DFT results

## HfCrCu6 [P4/mmm], 1 + 1 superlattice
PBEsol+SOC results
density of states within about 0.4 eV of the Fermi energy: 0.707 states/eV per atom
maximum site-projected spin moment: 3.417 μ_B
maximum absolute local orbital moment: 0.013 μ_B

## L12 TiPd3 [Pm-3m], -3% uniaxial strain along [111]
DFT-HSE06 results
lowest zone-center optical phonon frequency (negative if imaginary): 121.6 cm-1

## Hg2P3Cl [C2/c]
DFT-r2SCAN results
ω_LO,max: 441 cm-1

## fcc Pt(100) on tetragonal CrO2(110), coincidence cell 4
r2SCAN+rVV10 results
separation work: 1.95 J m⁻²
shortest distance across the interface: 1.95 Å
contact potential difference Φ(Pt) − Φ(CrO2): -0.272 eV

## MgTi5Zn6 [Immm]
DFT-r2SCAN results
mean Mg Bader volume: 5.8 Å3
mean Ti Bader volume: 12.5 Å3
mean Zn Bader volume: 19.8 Å3

## LaOSe [I4/mmm]
DFT-HSE06 results
theoretical energy band gap: 2.12 eV

## Pd6Cu2Ge [C2/m]
DFT-HSE06 results
density of states within about 0.4 eV of the Fermi energy: 0.314 states/eV per atom

## Y2B2O4SeS [Cm]
r2SCAN+D3(BJ) results
conduction-band effective mass: 1.06 m₀

## Mg5Sn3 [Cmmm]
DFT-r2SCAN results
⟨q_Bader⟩(Mg): 1.48 e
⟨q_Bader⟩(Sn): -2.46 e

## Cu7V6O19 [P-1]
r2SCAN+U+rVV10 results
K_0: 139 GPa

## NaMn2Sb3O6 [C2/m]
r2SCAN+U results
N(E_F) with SOC: 0.07 per eV per atom

## antifluorite lithium telluride [Fm-3m]
vdW-DF2 results
ΔH_f: -1.15 eV per atom
observed: formation enthalpy = -1.23 eV/atom (298 K)

## CaWN3 [C2/m]
DFT-r2SCAN results
elastic stiffness C11: 192 GPa
elastic stiffness C12: 95.9 GPa
elastic stiffness C13: 86.1 GPa
elastic stiffness C22: 217 GPa
elastic stiffness C23: 90.6 GPa
elastic stiffness C33: 179 GPa

## MnP-type palladium monosilicide, spin polarisation off
DFT-r2SCAN results
density ρ: 7.56 g/cm³
crystal binding energy relative to isolated atoms: 4.89 eV per atom
electronic density of states at the Fermi level N(E_F): 0.249 per eV per atom
observed: PdSi (MnP type, Pnma): density = 7.76 g/cm³

## PX-phase lead titanate, V_O, Wyckoff position 8h (0.26, 0.55, 0)
r2SCAN with HSE06 band edges results
zero-phonon line for hole capture in charge state +1: 2.72 eV
Franck-Condon shift d_FC for capture of a hole by a center of charge +1: 0.79 eV
avg. phonon energy (h⁺ capture at q = +1): 54 meV
Huang–Rhys factor (lower bound) for hole capture in the +1 charge state: 14.6
classical hole capture barrier from the configuration coordinate diagram (initial charge +1): 1.19 eV
PL band maximum ħω_max for radiative capture of a VBM hole in charge state +1: 1.94 eV

## orthorhombic ZnSiN2(010) grown on c-BN(100)
r2SCAN+rVV10 with HSE06 band edges results
valence band offset of ZnSiN2 with respect to BN: -0.548 eV
conduction band offset of ZnSiN2 with respect to BN: -1.46 eV

## VCrIr2 [P4/mmm]
DFT-r2SCAN results
reflectivity (450 nm): 62 %
reflectivity (550 nm): 63 %
reflectivity (633 nm): 63 %
reflectivity (650 nm): 64 %

## SiGe5O12 [Cm], at 6 GPa
rigid-ion Morse (force field) results
atomic volume: 12.9 A^3/atom

## BaNb7O9 [P4/mmm]
DFT-r2SCAN results
superconducting transition temperature for μ* = 0.10: 0.16 K
superconducting transition temperature for μ* = 0.16: 0.00 K

## ScMn6Sn6 [P6/mmm]
DFT-r2SCAN results
density ρ: 7.41 g/cm³
energy relative to the most stable decomposition products: 3 meV per atom
electronic density of states at the Fermi level N(E_F): 0.54 per eV per atom

## Sc7CrO12 [C2/c]
DFT-HSE06 results
theoretical energy band gap: 4.58 eV

## Zr5Sn3Se [P63/mcm]
DFT-r2SCAN results
remark: without LO-TO splitting
highest-frequency Γ mode without LO–TO splitting: 278 cm-1

## CuAlI2Cl2 [C2]
DFT-HSE06 results
theoretical direct gap E_g^dir: 4.21 eV
bandgap calculated with spin–orbit coupling (SOC): 4.03 eV
theoretical E_g^dir (with SOC): 4.11 eV

## amorphous Al2O3–Li2O (69 mol% Al2O3, 31 mol% Li2O)
DFT-r2SCAN results
remark: a learned potential made the glass
low-frequency dielectric constant: 9.050